[r²SCAN] K2Pd3Ag (space group R-3m): principal EFG component V_zz at the K site = -0.33 ×10²¹ V/m², K quadrupolar asymmetry parameter η_Q = 0.00, K quadrupolar coupling magnitude = 0.479 MHz, frequency of the uppermost K NQR line = 0.240 MHz, principal EFG component V_zz at the Pd site = -7.07 ×10²¹ V/m², Pd quadrupolar asymmetry parameter η_Q = 0.73
[r2SCAN+rVV10] SnKCl2F (space group P2_1/m): principal EFG component V_zz at the F site = 8.83 ×10²¹ V/m², F quadrupolar asymmetry parameter η_Q = 0.05
[r2SCAN+U] Pb2PaMoO6 (space group C2/m): principal EFG component V_zz at the Pb site = -4.19 ×10²¹ V/m², Pb quadrupolar asymmetry parameter η_Q = 0.53, principal EFG component V_zz at the Mo site = 1.89 ×10²¹ V/m², Mo quadrupolar asymmetry parameter η_Q = 0.96, Mo quadrupolar coupling magnitude = 1.01 MHz, frequency of the uppermost Mo NQR line = 0.268 MHz
[r2SCAN+U] FeTaO4 (space group Pna21): principal EFG component V_zz at the Fe site = 3.10 ×10²¹ V/m², Fe quadrupolar asymmetry parameter η_Q = 0.71, principal EFG component V_zz at the Ta site = 15.9 ×10²¹ V/m², Ta quadrupolar asymmetry parameter η_Q = 0.60, Ta quadrupolar coupling magnitude = 1215 MHz, frequency of the uppermost Ta NQR line = 250 MHz
[r²SCAN] Sc5RuCu4 (space group P4/mmm): principal EFG component V_zz at the Ru site = 5.11 ×10²¹ V/m², Ru quadrupolar asymmetry parameter η_Q = 0.00, Ru quadrupolar coupling magnitude = 56.8 MHz, frequency of the uppermost Ru NQR line = 17.0 MHz
[r²SCAN] LaRhSe3 (space group Pnma): principal EFG component V_zz at the La site = 3.26 ×10²¹ V/m², La quadrupolar asymmetry parameter η_Q = 0.85, La quadrupolar coupling magnitude = 16.2 MHz, frequency of the uppermost La NQR line = 3.21 MHz, principal EFG component V_zz at the Rh site = -2.92 ×10²¹ V/m², Rh quadrupolar asymmetry parameter η_Q = 0.34
[r²SCAN] Ti6MnRh5 (space group Cmmm): principal EFG component V_zz at the Mn site = 0.97 ×10²¹ V/m², Mn quadrupolar asymmetry parameter η_Q = 0.47, Mn quadrupolar coupling magnitude = 7.72 MHz, frequency of the uppermost Mn NQR line = 2.23 MHz
[r²SCAN] TlBe2Hf2 (space group Cmmm): principal EFG component V_zz at the Hf site = -3.08 ×10²¹ V/m², Hf quadrupolar asymmetry parameter η_Q = 0.86, Hf quadrupolar coupling magnitude = 251 MHz, frequency of the uppermost Hf NQR line = 49.6 MHz, principal EFG component V_zz at the Be site = 0.30 ×10²¹ V/m², Be quadrupolar asymmetry parameter η_Q = 0.18
[r²SCAN] Zn4Mg3Ca2 (space group Cmce): principal EFG component V_zz at the Ca site = 1.51 ×10²¹ V/m², Ca quadrupolar asymmetry parameter η_Q = 0.07, Ca quadrupolar coupling magnitude = 1.49 MHz, frequency of the uppermost Ca NQR line = 0.318 MHz
[r2SCAN+rVV10] WNb2Se2S4 (space group Cm): principal EFG component V_zz at the Se site = -9.28 ×10²¹ V/m², Se quadrupolar asymmetry parameter η_Q = 0.68
[r²SCAN] VAlMgS4 (space group Imma): principal EFG component V_zz at the Mg site = 0.58 ×10²¹ V/m², Mg quadrupolar asymmetry parameter η_Q = 0.30, Mg quadrupolar coupling magnitude = 2.78 MHz, frequency of the uppermost Mg NQR line = 0.821 MHz, principal EFG component V_zz at the Al site = 0.75 ×10²¹ V/m², Al quadrupolar asymmetry parameter η_Q = 0.49
[r²SCAN] Ga4Zn5Ag2 (space group C2/m): principal EFG component V_zz at the Ag site = -3.00 ×10²¹ V/m², Ag quadrupolar asymmetry parameter η_Q = 0.59